Simulation summary

We ran PET-MAD-S 1.6+D3(BJ) (machine-learned potential) on monoclinic AlNbO4 (#12) and found that its unit-cell volume is 280.3 Å³, its number of formula units Z is 4 and its volume per atom is 11.68 Å³.

When ordered Mg2Sn0.75Ge0.25 (#221) is calculated with DFT (PBEsol), the conventional cell volume is 293.6 Å³ and the number of atoms in the cell is 12.

We ran HSE06 hybrid DFT on NO2SrTa (#99) and found that its unit cell volume is 67.35 Å³ and its number of formula units Z is 1.

We ran DFT (PBEsol) on the francium palladium platinum hydride Fr2PdPtH4 (#38) and found that its unit cell volume (16 atoms) is 355.1 Å³.